Simulation summary

formula & space group & system & functional & result \\
\hline
monoclinic Cs2CuBeF6 & P2_1/m & bands: r2scan & constrained RPA (on r2SCAN's bands without spin) & cRPA Hubbard U for the frontier d bands 7.5 eV; on-site exchange interaction J of the frontier d bands in the constrained random-phase approximation 0.64 eV; cRPA U/W ratio of the frontier d bands 13.07; ion-to-ion electron-transfer cost over the orbitals' spread due to hopping 17.81 \\
tetragonal Cu2SiO4 & I4_1/amd & - & constrained RPA (on PBEsol's bands without spin) & cRPA Hubbard U for the frontier d bands 3.1 eV; cRPA U/W ratio of the frontier d bands 2.38; ion-to-ion electron-transfer cost over the orbitals' spread due to hopping 3.05 \\